Simulation summary

According to r2SCAN meta-GGA, VSiGe in P3212 has a unit cell volume of 120.9 Å³ and a number of atoms in the cell of 9.

At the PET-MAD-S 1.6 (machine-learned potential) level, AuZn2Ga in P4/mmm shows a unit cell volume of 63.97 Å³, a number of formula units Z of 1 and a volume per atom of 15.99 Å³.

According to HSE12s, Ni3Sn-type Sc3In has a unit cell volume of 188.8 Å³ and a number of atoms in the cell of 8.

According to r2SCAN meta-GGA, TaPt2Al in P4/mmm has a unit cell volume of 60.88 Å³ and a number of atoms in the cell of 4.

According to HSE06+D3, TlCl in Cmcm has a unit cell volume of 237.9 Å³ and a number of atoms in the cell of 8.

At the r2SCAN meta-GGA level, ZnMoF6 in R-3 shows a unit cell volume (hexagonal axes, Z = 3) of 313.2 Å³.

At the r²SCAN+rVV10 level, Cu2As4S3Cl2 in P21/m shows a unit cell volume of 487.1 Å³ and a number of formula units Z of 2.

According to DFT (PBEsol), Ga4Al3N4Sb3 in Cm has a unit cell volume (Z = 2) of 459.8 Å³.

According to r2SCAN meta-GGA, C15b CaMgNi4 has a unit cell volume (Z = 4) of 335.0 Å³.

According to r2SCAN meta-GGA, Pt3CuAl8 in Pm-3m has a unit cell volume (12 atoms) of 201.8 Å³.

At the DFT (PBEsol) level, BaSrRuCdO6 in Cm shows a unit cell volume of 273.0 Å³, a number of atoms in the cell of 20 and a volume per atom of 13.65 Å³.

According to SevenNet-l3i5 (machine-learned potential), Ba2ScHfO6 in Fm-3m has a unit cell volume (40 atoms) of 597.1 Å³ and a volume per atom of 14.93 Å³.

At the r²SCAN+rVV10 level, AgSn4Se8 in R-3m shows a unit cell volume (hexagonal axes) of 1012 Å³ and a number of atoms in the cell of 39.

According to r2SCAN meta-GGA, BiHg2F5 in Cm has a unit cell volume of 283.4 Å³ and a number of formula units Z of 2.

According to HSE06 hybrid DFT, BiCdWO4(AsO4) in I-4 has a unit cell volume of 300.7 Å³ and a number of formula units Z of 2.

According to HSE06 hybrid DFT, CsMgScSe3 in Cmcm has a unit cell volume of 714.2 Å³ and a number of atoms in the cell of 24.

At the r²SCAN+rVV10 level, WO3 in Pnma shows a unit cell volume (16 atoms) of 196.0 Å³ and a volume per atom of 12.25 Å³.

According to r²SCAN+rVV10, BaAl4Te7 in Pmn21 has a unit cell volume of 800.2 Å³ and a number of atoms in the cell of 24.

At the PET-MAD-S 1.6 (machine-learned potential) level, Y4AlCl5 in C2/m shows a unit cell volume (20 atoms) of 549.1 Å³ and a volume per atom of 27.46 Å³.

According to DFT (PBE), MnCoTe in F-43m has a unit cell volume of 200.7 Å³, a number of atoms in the cell of 12 and a volume per atom of 16.72 Å³.

According to r2SCAN meta-GGA, LiC2HO2 in P-1 has a unit cell volume (12 atoms) of 116.8 Å³.

According to r²SCAN+rVV10, Na4RuH6 in P4/mnc has a unit cell volume of 286.0 Å³, a number of formula units Z of 2 and a volume per atom of 13.00 Å³.

According to DFT (PBE), ordered Sn0.25Ge0.75S in Cmmm has a unit cell volume (16 atoms) of 340.5 Å³.

At the r2SCAN meta-GGA level, Bi2GeO5 in Cmc21 shows a unit cell volume of 469.8 Å³ and a number of atoms in the cell of 32.

At the DFT (PBEsol) level, AlNb2Mo in Fm-3m shows a unit cell volume of 262.5 Å³, a number of formula units Z of 4 and a volume per atom of 16.41 Å³.

At the optB86b-vdW level, Zn2InAlS5 in P31m shows a unit cell volume (Z = 3) of 551.1 Å³.

According to r²SCAN+rVV10, CuGaSiSe4 in I-4 has a unit cell volume of 319.1 Å³ and a number of atoms in the cell of 14.

According to DFT (PBEsol), SnHf2SiO8 in Imm2 has a unit cell volume (24 atoms) of 268.0 Å³.

According to r²SCAN+rVV10, IrTeBr in P3m1 has a unit cell volume of 152.6 Å³, a number of formula units Z of 2 and a volume per atom of 25.43 Å³.

According to r²SCAN+rVV10, Pb7Bi4Se13 in C2/m has a unit cell volume of 1398 Å³ and a number of atoms in the cell of 48.

According to r²SCAN+U, MnO in P42/mnm has a unit cell volume (Z = 4) of 111.6 Å³.

According to r2SCAN meta-GGA, NiSi3P4 in I-42m has a unit cell volume of 277.1 Å³, a number of formula units Z of 2 and a volume per atom of 17.32 Å³.